Simulation summary

When cadmium metaarsenate (CdAs2O6) (space group P63/mcm, no. 193) is calculated with r2SCAN+rVV10, the unit cell volume (Z = 2) is 199.1 Å³.
When NbCrN (space group P4/nmm, no. 129) is calculated with DFT (LDA), the unit cell volume (Z = 2) is 64.16 Å³.
When Sr2PdSiC6 (space group P-6m2, no. 187) is calculated with DFT (r2SCAN), the unit cell volume is 149.2 Å³ and the number of formula units Z is 1.
We ran vdW-DF-C09 on W2S3Se (space group P3m1, no. 156) and found that its conventional cell volume is 107.2 Å³ and its number of atoms in the cell is 6.